Simulation summary

Formula; Symmetry; System; Theory; Remark; Work function Φ [eV]
InV2Cl6(10-12) surface; P-31m; -; r2SCAN; -; 5.26
AlB2; P6/mmm; (10-11) surface, ending in B over Al; r2SCAN; -; 4.37
marcasite-type NiSe2(100) surface; Pnnm; slab thickness = 7.3 Å; r2SCAN+rVV10; -; 5.06
Sc2Zr3Zn2(11-20) surface; R3m; slab thickness = 4.8 Å; HSE03; -; 3.62
Nb3CN(100) surface; Fddd; -; r2SCAN; -; 3.61
Mn2Co2SiGe(11-20) surface; P-6m2; slab thickness = 7.9 Å; HSE06; doubtful; 4.46
Au5In; P2/m; (110) surface, 8.5 Å film; HSE06; doubtful: the cells may differ in a second way, such as a distortion that only some of them made, so their differences needn't come from the stated change; 4.71
CoNiB(311) surface; Fmmm; -; r2SCAN; -; 5.03
Ta7Ru6B8(12-31) surface; P6/m; -; r2SCAN; -; 4.63
Ta7V6; R-3m; (10-11) surface, 8.6 Å film; r2SCAN; -; 4.09
Zr5Sb3P(10-11) surface; P63/mcm; terminated by half a layer of Zr2P over ZrSb, ZrSb, ZrSb, Zr2P and Sb; r2SCAN; -; 3.88
CaFe2P2(001) surface; I4/mmm; terminated by P over 2 Fe; r2SCAN; -; 5.42
LaNiSi(101) surface; I41md; terminated by La over Si; r2SCAN; -; 2.59
Sc6GeS3(001) surface; P21/m; -; r2SCAN+rVV10; -; 3.39
Al2VO5(001) surface; Cmcm; slab thickness = 14.3 Å; r2SCAN+D3(BJ)-ATM; doubtful; 5.72
VW4Si3(101) surface; I4/mcm; -; r2SCAN; -; 4.52